Simulation summary

monoclinic GaRbP (C2/m, monoclinic), neutral v_{Rb} defect, 36-atom host supercell by HSE06 hybrid DFT => calculated widest gap near the Fermi level 0.844 eV, calculated gap between filled and empty levels 0.000 eV
amorphous Si0.65Ta0.35O1.502N0.449 by a learned potential => density 4.282 g/cm³, number density 68.014 atoms/nm³, mean coordination of the cations 4.359
hexagonal Sr3BP3 (P6_3/m, hexagonal), (11-20) surface by r2SCAN meta-GGA => surface energy 0.43 J/m2
hexagonal Mg3N2 (P6_3/mmc, hexagonal) by r2SCAN meta-GGA => mean phonon frequency (Mg) 324 cm-1, mean phonon frequency (N) 471 cm-1
triclinic CuAgTl2F8 (P-1, triclinic) by r²SCAN+U => electrons per atom (filled shells, Tl 6s) 0.9, band centre from the Fermi level (filled shells, Tl 6s) -5.62 eV, electrons per atom (filled shells, Tl 6p) 0.5, band centre from the Fermi level (filled shells, Tl 6p) -5.57 eV, electrons per atom (filled shells, Ag 4d) 9.9, band centre from the Fermi level (filled shells, Ag 4d) -1.57 eV
monoclinic PuAcLiTe3 (P2_1/m, monoclinic) by r²SCAN+rVV10 => field gradient Vzz (Li) 0.028 ×10²¹ V/m², field gradient's asymmetry (Li) 0.50, quadrupole coupling size (Li) 0.027 MHz, highest NQR line (Li) 0.014 MHz, field gradient Vzz (Ac) -11.5 ×10²¹ V/m², field gradient's asymmetry (Ac) 0.30
Cs2PdI2Br4 (I4/mmm) by r²SCAN+rVV10 => electron mass (in the ab plane) 1.6 m_e, electron mass (along c) 0.070 m_e
K2Tc3S6 (C2/c) by r2SCAN meta-GGA => formation energy -1.01 eV/atom
rhombohedral K2O (R-3m, rhombohedral) by HISS+SOC => calculated smallest direct gap 2.464 eV
AlP(110)/Ca2GeO4(010) interface by r²SCAN+rVV10 with HSE06 band edges => valence offset (film less substrate) 3.09 eV, conduction offset (film less substrate) -0.0974 eV
HfIr (Pmma) by PET-OMAD-S (machine-learned potential) (remark: without LO-TO splitting) => highest zone-center phonon 159 cm-1
InAl3Sb4 (P-43m), Al vacancy, in the growth that favours it most by r²SCAN+rVV10 with HSE06 band edges (remark: further charges may be stable) => formation energy with Fermi level at valence band top (charge -3) 4.41 eV
monoclinic In5Zr (Cm, monoclinic) by r2SCAN meta-GGA => interband ε2 (3 eV) 17, interband ε2 (5 eV) 3.8
Cd2InN (R-3m), on the lattice of Mg2InN by HSE03 => calculated band gap 0.00 eV
Na3IrCl6 (P21/c) by r2SCAN meta-GGA => mean Bader charge (Na) 0.89 e, mean Bader charge (Ir) 1.07 e, mean Bader charge (Cl) -0.62 e
monoclinic Pb3Mn10Si3 (Cm, monoclinic) by r2SCAN meta-GGA => density 7.57 g/cm³, energy above competing phases 291 meV/atom, cohesive energy 3.34 eV/atom